DFT results

- ErCu(TeO3)2Br (P21/c): r2SCAN+U quadrupole coupling size (Br) 38.6 MHz, highest NQR line (Br) 20.8 MHz